Crystal	Space group	Method	Result	experimental value
barium platinum germanide (BaPtGe)	P2_13	r²SCAN	vibrational entropy (50 K) 22.5 J/(mol K); vibrational entropy (100 K) 55.8 J/(mol K); vibrational entropy (200 K) 100.5 J/(mol K); vibrational entropy (298 K) 129.0 J/(mol K); vibrational entropy (600 K) 180.3 J/(mol K); vibrational entropy (1000 K) 218.4 J/(mol K)	-
HfGa	Cmcm	r²SCAN	energy above hull 0.0 meV/atom; cohesive energy 5.20 eV/atom; states at Fermi level 0.45 per eV per atom; unenhanced Sommerfeld coefficient 2.14 mJ/(mol K²); density 11.16 g/cm³; formation energy with spin-orbit coupling -0.603 eV/atom	-
Mn2Fe	I4/mmm	r²SCAN	energy above hull 84 meV/atom; cohesive energy 3.62 eV/atom; states at Fermi level 0.93 per eV per atom; unenhanced Sommerfeld coefficient 6.57 mJ/(mol K²); density 6.71 g/cm³	-
tungsten molybdenum nitride (W5MoN6)	P-6m2	PBEsol+DMFT	electronic heat capacity coefficient γ 15.58 mJ/(mol K²)	-
intermetallic Au2Al	Pnma	r²SCAN	energy above hull 0.0 meV/atom; cohesive energy 3.80 eV/atom; states at Fermi level 0.20 per eV per atom; unenhanced Sommerfeld coefficient 1.38 mJ/(mol K²); density 14.14 g/cm³; formation energy with spin-orbit coupling -0.339 eV/atom	Au2Al (phase not stated): formation enthalpy = -25 kcal/mol (298 K)
intermetallic Ca4Pd2PtAg	R-3m	r²SCAN	energy above hull 30 meV/atom; cohesive energy 3.79 eV/atom; states at Fermi level 0.23 per eV per atom; unenhanced Sommerfeld coefficient 4.32 mJ/(mol K²); density 6.34 g/cm³; formation energy with spin-orbit coupling -0.639 eV/atom	-
aluminum titanium nitride (Al2Ti5N3)	R-3m	a learned potential, harmonic, on a structure that the potential relaxed and DFT didn't	ratio of the lowest phonon gap's upper edge to its lower (1 if there is no gap) by a learned potential 1.38; zero-point energy by a learned potential 67.3 meV per atom; vibrational entropy at 298 K by a learned potential 167 J/(mol K)	-
AlCo2Mn2Ti2Ge	P-4m2	PBEsol+DMFT	electronic heat capacity coefficient γ 48.968 mJ/(mol K²)	-